Computed values

Li<sub>8</sub>TaNb<sub>7</sub>O<sub>24</sub> [R3], Zr incorporated on the Ta sublattice; r2SCAN, against HSE06's band edges; depth of the donor charge transition level from the CBM: 4.00 eV; acceptor ionisation energy (E<sub>A</sub> − E<sub>V</sub>): 1.04 eV; distance of the deepest charge transition level from the closer band edge: 1.04 eV; defect-related photoluminescence (PL) peak energy: 2.74 eV; classical carrier capture barrier ΔE<sub>b</sub>: 1.44 eV
Zr<sub>2</sub>TiO<sub>6</sub> [P4<sub>2</sub>/mnm], Pr incorporated on the Zr sublattice; r2SCAN, against HSE06's band edges; depth of the donor charge transition level from the CBM: 3.84 eV; acceptor ionisation energy (E<sub>A</sub> − E<sub>V</sub>): 0.52 eV; distance of the deepest charge transition level from the closer band edge: 0.52 eV
Hg2ZnSe3 [Cc], interstitial Al; a hydrogen-like model (on r2SCAN+rVV10's band mass) (remark: a hydrogen-like estimate); depth of the donor charge transition level from the CBM: 0.00 eV; distance of the deepest charge transition level from the closer band edge: 0.02 eV
Cd<sub>2</sub>Ge<sub>2</sub>AsP<sub>3</sub> [C2], interstitial H; r2SCAN, against HSE06's band edges; depth of the donor charge transition level from the CBM: 0.14 eV; distance of the deepest charge transition level from the closer band edge: 0.14 eV; acceptor ionisation energy (E<sub>A</sub> − E<sub>V</sub>): 1.20 eV; E<sub>f</sub>(H_i⁺, E<sub>F</sub> = E<sub>VBM</sub>): 0.67 eV
In2TiO5 [Pnma], Mn on In's site; r2SCAN, against HSE06's band edges; depth of the donor charge transition level from the CBM: 1.48 eV; acceptor ionisation energy (E<sub>A</sub> − E<sub>V</sub>): 2.96 eV; distance of the deepest charge transition level from the closer band edge: 1.48 eV
wurtzite ZnTe [P6<sub>3</sub>mc], interstitial H; r2SCAN, against HSE06's band edges; depth of the donor charge transition level from the CBM: 1.28 eV; acceptor ionisation energy (E<sub>A</sub> − E<sub>V</sub>): 0.98 eV; distance of the deepest charge transition level from the closer band edge: 0.98 eV; E<sub>f</sub>(H_i⁺, E<sub>F</sub> = E<sub>VBM</sub>): 1.30 eV
Mg<sub>2</sub>Al<sub>2</sub>O<sub>5</sub> [Pmma], interstitial Cu; r2SCAN, against HSE06's band edges; depth of the donor charge transition level from the CBM: 1.25 eV; distance of the deepest charge transition level from the closer band edge: 1.54 eV